GaLa8Ge5 [No. 82] / r2SCAN / density: 6.18 g/cc
WLaO4I [No. 7] / r2SCAN+U / density: 6.84 g/cc / decomposition energy ΔE_d (compound minus competing phases): -12 meV atom⁻¹
ZnSi7P2 [No. 119] / r2SCAN / density: 2.73 g/cc / decomposition energy ΔE_d (compound minus competing phases): 36 meV atom⁻¹ / cohesive energy per atom: 4.22 eV atom⁻¹
MnZnO2 [No. 122] / r2SCAN+U / density: 5.05 g/cc / decomposition energy ΔE_d (compound minus competing phases): 15 meV atom⁻¹
GdZnAl [P63/mmc] / r2SCAN / density: 6.57 g/cc
PaLaO4 [No. 141] / r2SCAN / density: 8.56 g/cc / decomposition energy ΔE_d (compound minus competing phases): 36 meV atom⁻¹ / cohesive energy per atom: 7.56 eV atom⁻¹
Mg2SrP2 [No. 164] / r2SCAN / density: 2.83 g/cc / decomposition energy ΔE_d (compound minus competing phases): -126 meV atom⁻¹ / cohesive energy per atom: 3.55 eV atom⁻¹
AgBr2 [No. 12] / r2SCAN+rVV10 / density: 5.44 g/cc / decomposition energy ΔE_d (compound minus competing phases): 8 meV atom⁻¹ / cohesive energy per atom: 2.35 eV atom⁻¹ / electronic DOS g(E_F): 0.67 per eV per atom
cubic In2CdS4 / r2SCAN / density: 4.81 g/cc / decomposition energy ΔE_d (compound minus competing phases): -36 meV atom⁻¹ / cohesive energy per atom: 3.33 eV atom⁻¹ [experimental value: density = 4.93 g/cm³ (spinel)]
NiZr2As [No. 11] / r2SCAN+rVV10 / density: 7.50 g/cc / decomposition energy ΔE_d (compound minus competing phases): -17 meV atom⁻¹ / cohesive energy per atom: 5.93 eV atom⁻¹ / electronic DOS g(E_F): 0.62 per eV per atom
amorphous W64Nb36 / r2SCAN (remark: a learned potential made the glass) / density: 14.551 g/cc / average atomic coordination: 12.83 / mean nearest-neighbour bond distance: 2.941 Å / formation energy E_f: 0.327 eV atom⁻¹
Ga4As3N [No. 215] / r2SCAN / density: 5.54 g/cc / decomposition energy ΔE_d (compound minus competing phases): 221 meV atom⁻¹ / cohesive energy per atom: 3.38 eV atom⁻¹ / electronic DOS g(E_F): 0.05 per eV per atom
K3Sr5ThF17 [Pm] / r2SCAN / density: 4.44 g/cc / cohesive energy per atom: 5.21 eV atom⁻¹
NiMoP2 [No. 194] / r2SCAN / density: 6.72 g/cc / decomposition energy ΔE_d (compound minus competing phases): -31 meV atom⁻¹ / cohesive energy per atom: 4.89 eV atom⁻¹ / electronic DOS g(E_F): 0.26 per eV per atom
BiY3N2 [No. 194] / r2SCAN / density: 7.35 g/cc / decomposition energy ΔE_d (compound minus competing phases): 181 meV atom⁻¹ / cohesive energy per atom: 5.54 eV atom⁻¹ / electronic DOS g(E_F): 0.37 per eV per atom
Li2PO2N [No. 36] / r2SCAN+rVV10 / density: 2.67 g/cc / decomposition energy ΔE_d (compound minus competing phases): -6 meV atom⁻¹ / cohesive energy per atom: 4.97 eV atom⁻¹
In2Ca2SrN4 [No. 164] / r2SCAN / density: 4.85 g/cc / decomposition energy ΔE_d (compound minus competing phases): 186 meV atom⁻¹ / cohesive energy per atom: 3.86 eV atom⁻¹ / electronic DOS g(E_F): 0.03 per eV per atom
NiBaP [No. 194] / r2SCAN / density: 5.71 g/cc / decomposition energy ΔE_d (compound minus competing phases): 160 meV atom⁻¹ / cohesive energy per atom: 4.21 eV atom⁻¹ / electronic DOS g(E_F): 0.74 per eV per atom
Pt2Y5 [No. 15] / r2SCAN / density: 7.25 g/cc / decomposition energy ΔE_d (compound minus competing phases): 3 meV atom⁻¹ / cohesive energy per atom: 5.42 eV atom⁻¹ / electronic DOS g(E_F): 1.08 per eV per atom
Bi3Se2S2 [No. 12] / PBEsol / density: 6.87 g/cc / decomposition energy ΔE_d (compound minus competing phases): 93 meV atom⁻¹ / electronic DOS g(E_F): 0.41 per eV per atom
ordered Hg0.4Cd0.4Zn0.2Te [No. 8] / r2SCAN+rVV10 / density: 6.64 g/cc / decomposition energy ΔE_d (compound minus competing phases): 8 meV atom⁻¹ / cohesive energy per atom: 2.20 eV atom⁻¹
PtCuS2 [No. 115] / r2SCAN+rVV10 / density: 7.56 g/cc / decomposition energy ΔE_d (compound minus competing phases): 13 meV atom⁻¹ / cohesive energy per atom: 4.49 eV atom⁻¹ / electronic DOS g(E_F): 0.37 per eV per atom
ScZrSe2 [P-6m2] / PBEsol / density: 6.22 g/cc / decomposition energy ΔE_d (compound minus competing phases): 51 meV atom⁻¹ / electronic DOS g(E_F): 0.50 per eV per atom
HgAg2Cl4 [No. 65] / r2SCAN+rVV10 / density: 5.64 g/cc / decomposition energy ΔE_d (compound minus competing phases): 15 meV atom⁻¹ / cohesive energy per atom: 2.49 eV atom⁻¹
Fe3Mn [No. 194] / r2SCAN / density: 7.65 g/cc
Sr5CrN5 [C2/m] / r2SCAN+rVV10 / density: 4.02 g/cc / decomposition energy ΔE_d (compound minus competing phases): 5 meV atom⁻¹ / cohesive energy per atom: 4.43 eV atom⁻¹
amorphous In0.7W0.16Zn0.14O1.67 / r2SCAN+rVV10 (remark: a learned potential made the glass) / density: 6.857 g/cc / modulus of elasticity in tension: 95.516 GPa / avg. CN of cations: 5.522 / mean nearest-neighbour bond distance: 2.097 Å / formation energy E_f: -1.873 eV atom⁻¹
AgPdSnS4 [Imma] / r2SCAN / density: 5.26 g/cc
Ti2TaNbNi2Ga10 [I4/mmm] / PBEsol / density: 8.207 g/cc / avg. NN distance r_NN: 2.513 Å / lattice parameter along the a axis: 5.298 Å / unit-cell edge length c: 17.07 Å / average of the 12 shortest interatomic distances from the Ga site: 2.791 Å
ordered Cd0.25Zn0.75MnS2 [No. 81] / r2SCAN / density: 3.85 g/cc / decomposition energy ΔE_d (compound minus competing phases): 13 meV atom⁻¹ / cohesive energy per atom: 3.64 eV atom⁻¹
amorphous Al0.76Ti0.24O1.62 / r2SCAN+rVV10 (remark: a learned potential made the glass) / density: 3.393 g/cc / modulus of elasticity in tension: 147.106 GPa / avg. CN of cations: 4.929 / mean nearest-neighbour bond distance: 1.850 Å / formation energy E_f: -3.234 eV atom⁻¹
amorphous Si0.69Ca0.31O1.69 / r2SCAN+rVV10 (remark: a learned potential made the glass) / density: 2.523 g/cc / modulus of elasticity in tension: 67.257 GPa / avg. CN of cations: 4.549 / mean nearest-neighbour bond distance: 1.915 Å / formation energy E_f: -3.096 eV atom⁻¹